{"formula": "Li₂CdNpF₈", "sg": "I4̄", "xc": "r2SCAN+U", "spontaneous magnetization [T]": 0.24}
{"formula": "Rb₃Sc₂CrTe₆", "sg": "C2/m", "xc": "r2SCAN+rVV10", "spontaneous magnetization [T]": 0.089}
{"formula": "ZrTi₄Te₈", "sg": "R3̄m", "xc": "r2SCAN+rVV10", "spontaneous magnetization [T]": 0.095, "spin polarization at E_F [%]": 37}
{"formula": "EuSnBr₄", "sg": "R3̄m", "xc": "r2SCAN+rVV10", "spontaneous magnetization [T]": 0.39, "spin polarization at E_F [%]": 77}
{"formula": "GdSc₃(BO₃)₄", "sg": "R32", "xc": "r²SCAN", "spontaneous magnetization [T]": 0.38}
{"formula": "HfTiZn₃", "sg": "Cmcm", "xc": "r²SCAN", "spontaneous magnetization [T]": 0.095, "spin polarization at E_F [%]": 1}
{"formula": "MnAm₆Si₂S₁₄", "sg": "P3", "xc": "r²SCAN", "spontaneous magnetization [T]": 0.95, "spin polarization at E_F [%]": 100}
{"formula": "K₃Ag₂CrF₉", "sg": "P3̄m1", "xc": "r2SCAN+U", "spontaneous magnetization [T]": 0.20, "spin polarization at E_F [%]": -100}
{"formula": "Li₄CrHf₃S₈", "sg": "R3̄m", "xc": "r²SCAN", "spontaneous magnetization [T]": 0.15, "spin polarization at E_F [%]": 31}
{"formula": "Ca₂AgMnCl₈", "sg": "P2/m", "xc": "r2SCAN+U+rVV10", "spontaneous magnetization [T]": 0.16, "spin polarization at E_F [%]": 100}
{"formula": "CaYMg₂", "sg": "P4/mmm", "xc": "r²SCAN", "spontaneous magnetization [T]": 0.033, "spin polarization at E_F [%]": -13}
{"formula": "Ca₆Zn₂Ga", "sg": "Immm", "xc": "r²SCAN", "spontaneous magnetization [T]": 0.004, "spin polarization at E_F [%]": -10}